First-principles data

| crystal | symmetry | theory | remark | single-crystal elastic constant C11 [GPa] | single-crystal elastic constant C12 [GPa] | single-crystal elastic constant C13 [GPa] | single-crystal elastic constant C33 [GPa] | single-crystal elastic constant C44 [GPa] | single-crystal elastic constant C66 [GPa] |
|---|---|---|---|---|---|---|---|---|---|
| Eu | Im-3m, #229 | HSE06 hybrid DFT | in the listed cell's axes, as a mean over any domains of the calculated Cmme structure | 18.0 | 9.59 | 9.59 | 18.0 | 16.0 | 16.0 |